DFT results

Calculations on Lu₆RuO₁₂ (space group R-3, rhombohedral) with r2SCAN yield a square root of the c-axis mean-square displacement (MSD) of Lu at 298 K of 0.065 angstrom, a √⟨u_⊥c²⟩ of Lu at 298 K of 0.068 angstrom, a square root of the c-axis mean-square displacement (MSD) of Ru at 298 K of 0.057 angstrom, a √⟨u_⊥c²⟩ of Ru at 298 K of 0.055 angstrom, a square root of the c-axis mean-square displacement (MSD) of O at 298 K of 0.076 angstrom and a √⟨u_⊥c²⟩ of O at 298 K of 0.081 angstrom.
With r2SCAN, we obtain for Sr2Zn4GaSi3 (space group P-4m2) a ρλ figure of merit along the worst transport axis of 107 ×10⁻¹⁶ Ω m².
With optB88-vdW, we obtain for rhombohedral BiFeO₃ (space group R3c, rhombohedral) a spin moment at the Fe site of 3.45 Bohr magnetons. Experiment gives it an ordered moment of 3.8 μB (for Fe, approximate).
Calculations on BAl2P2As (space group P3m1) with MVS yield an effective mass of electrons of 0.32 mₑ.
Calculations on ScGa3 on GaN(000-1) with r2SCAN with HSE06 band edges (remark: this method failed its lab check) yield an n-type SBH of 1.08 eV and a p-type SBH of 2.07 eV.
Calculations on p-type conduction in LiBaB₃S₆ (space group Cc, monoclinic) with HSE06 + SOC yield a Seebeck coefficient at 600 K and a carrier concentration of 1e+18 cm⁻³ of 724 μV/K, a Seebeck coefficient at 600 K and a carrier concentration of 1e+19 cm⁻³ of 526 μV/K, a Seebeck coefficient at 600 K and a carrier concentration of 1e+20 cm⁻³ of 328 μV/K and a Seebeck coefficient at 600 K and a carrier concentration of 1e+21 cm⁻³ of 133 μV/K.
Calculations on RbLaTiO₄ (space group P4/nmm, tetragonal) with r2SCAN yield a number of electrons in occupied 4p states per Rb atom of 6.0, a VBM-referenced center of mass of the occupied Rb 4p partial DOS of -9.33 eV, a number of electrons in occupied 5d states per La atom of 1.2, a VBM-referenced center of mass of the occupied La 5d partial DOS of -1.97 eV, a number of electrons in occupied 4f states per La atom of 0.2 and a VBM-referenced center of mass of the occupied La 4f partial DOS of -1.13 eV.
Calculations on CuFeI₂Cl₂ (space group C2, monoclinic) with r2SCAN+U+rVV10 yield an energy above hull (E_hull) of 135 meV/atom, a volumetric mass density of 4.06 g cm⁻³ and a SOC-corrected formation energy of -0.552 eV atom⁻¹.
Calculations on PtSb (10-10) [P6₃/mmc]/Ge (110) [Fd-3m] with r2SCAN+rVV10 yield a shortest nearest-neighbour distance across the interface of 2.47 angstrom and an interface dipole potential of -0.0914 eV.
Calculations on Ba2CdUO6 (space group Fm-3m) with r2SCAN yield an energy above hull (E_hull) of 20 meV/atom, a cohesive energy of 5.72 eV atom⁻¹, a volumetric mass density of 7.40 g cm⁻³ and a SOC-corrected formation energy of -2.980 eV atom⁻¹.
With r2SCAN+rVV10, we obtain for RbCu₂SnCl₈ (space group P-1, triclinic) a Cu-site μ_spin magnitude (incl. SOC) of 0.34 Bohr magnetons.
With r2SCAN, we obtain for Ca₃Pd₄Sn₄ (space group Immm, orthorhombic) an intensity reflection coefficient at 450 nm of 44 %, an intensity reflection coefficient at 550 nm of 50 %, an intensity reflection coefficient at 633 nm of 58 % and an intensity reflection coefficient at 650 nm of 61 %.